compound; symmetry; functional; absorption of a small sphere in water (400 to 700 nm) [μm²/μm³]; absorption of a small sphere in water (700 to 1350 nm) [μm²/μm³]
Pd3Ag; Imm2; r²SCAN; 19; 4.5
Y2Ga3Al; Cm; r²SCAN; 11; 5.7
CuCr2WO8; Cmmm; r²SCAN+U; 6.5; 7.5
TaPd2Pt; I4/mmm; r²SCAN; 5.9; 3.7
Sc2HfCo3; P4/mmm; r²SCAN; 11; 7.5
Cu2S; P21; r²SCAN; 8.7; 3.0
Ca5Cu2Cd; I4/mcm; r²SCAN; 51; 4.7
Mg3Pd4Bi; R-3m; r²SCAN; 23; 4.6
La2Rh4AuGe3; P-4m2; r²SCAN; 17; 5.7
Ba2Zn4AlSi3; P-4m2; r²SCAN; 10; 7.1
YMg2Cu2; P21/m; r²SCAN; 23; 5.5
Ti2Rh3Al; P-3m1; r²SCAN; 10; 5.6
DyGa3; Pm-3m; r²SCAN; 9.4; 3.8
Zr2S3; R-3; r²SCAN; 18; 11
VMn2Al3; P4mm; r²SCAN; 12; 4.6
CaAg4Ga2; P42/mnm; r²SCAN; 22; 3.8